DFT results

1. BaWF6 [Fm-3m]: optB88-vdW theoretical energy band gap 0.0 eV
2. HfSn2PtS8 [P3m1], +2.4% biaxial strain in the (0001) plane: HSE06 theoretical energy band gap 1.4 eV
3. AgCuVO4 [Pnma]: HSE06 theoretical energy band gap 3.0 eV
4. BeAl2SiN4 [I-42m]: HSE06 theoretical energy band gap 4.7 eV
5. Zn2In2S5 [R3m]: HSE06 theoretical energy band gap 0.9 eV; vs expt.: band gap 2.5 eV (IIIa, 300 K, direct, E perpendicular to c, reflection)
6. GaMo4S8 [R3m]: HSE06 theoretical energy band gap 1.0 eV
7. olivine-type LiInSiO4: HSE06 theoretical energy band gap 5.1 eV
8. CuCd2InS4 [I-4]: HSE06 theoretical energy band gap 1.5 eV
9. Zn2V3O8 [P-1]: HSE06 theoretical energy band gap 2.6 eV
10. Na2CoCl2F2 [C2/m]: HSE06 theoretical energy band gap 4.7 eV
11. Rb2Si2Se5 [C2/c], -1.2% biaxial strain in the (001) plane: HSE06 theoretical energy band gap 3.5 eV
12. RhPtNiGa [F-43m], (110) surface, 6.3 Å film: HSE06 theoretical energy band gap 0.0 eV